DFT-r2SCAN run on Al3 Au1 La2 Pd4 in P-4m2 finished: real part of the relative permittivity at 633 nm = -6.8, imaginary part of the dielectric function at 633 nm = 11
DFT-r2SCAN run on Ni3In in Pm-3m finished: real part of the relative permittivity at 633 nm = -15, imaginary part of the dielectric function at 633 nm = 19
DFT-r2SCAN run on C7 Re2 Sc5 in Cmmm finished: real part of the relative permittivity at 633 nm = 9.0, imaginary part of the dielectric function at 633 nm = 15
DFT-r2SCAN run on NbNi4Pt in F-43m finished: real part of the relative permittivity at 633 nm = -3.1, imaginary part of the dielectric function at 633 nm = 33